Computed values

CdSb8As (R-3m) / r2SCAN+rVV10 / mean atomic volume 27.5 Å³ per atom
Mo3SSe5 (Cm), ultrathin sheet, 2-layer / PBE+D3(BJ) / cleaving energy 0.57 J/m2
InBP2 (P3m1), +3% uniaxial deformation along [0001] / r²SCAN / calculated band gap Eg 0.00 eV
AgBiO2 (R-3m) / HSE06 / magnetic moment 0.00 μ_B/atom
La3Mg intermetallic (Pm-3m) / MACE-MPA-0 (machine-learned potential) / K0 24 GPa
fluorite-type NbH2 (Fm-3m), +2.4% uniaxial deformation along [001] / PBEsol / lowest optical phonon frequency at Γ (imaginary shown as negative) 1098 cm-1 / ρab (phonon-limited, 300 K) 12.69 μΩ·cm / c-axis ρe-ph at 300 K 10.78 μΩ·cm / EPC constant λ 0.406 / electron mean free path at 300 K 7.182 nm
Rb2CO2(C2O4) (P2/m) / r²SCAN / mean atomic volume 17.2 Å³ per atom
Ti2Mo3 (R-3m) / PBEsol / calculated band gap Eg 0.00 eV
niobium rhenium silicide NbReSi (P-62m) / PBEsol with the coupling to phonons / γ 9.19 mJ/(mol K²)
MnAlSi (P4/nmm) / PBEsol / theoretical density 4.460 g/cm^3 / average distance from each atom to its closest neighbor 2.428 angstrom / unit-cell parameter a 3.788 angstrom / lattice parameter c 5.708 angstrom / mean nearest-neighbour (NN) distance of silicon for a coordination number of 9 2.539 angstrom
SnP2S6 (C2) / r2SCAN, of the electrons alone, at long wavelengths / refractive index (RI) 2.242 / double refraction 0.437
gallium aluminum phosphide Ga2AlP3 (I-4m2) / PET-OMat-S (machine-learned potential) / enthalpy of formation -0.49 eV/atom